Simulation summary

formula; space group; method; electron effective mass [m_0]
H1 La1 Te2; P2_1/m; BLYP; 1.33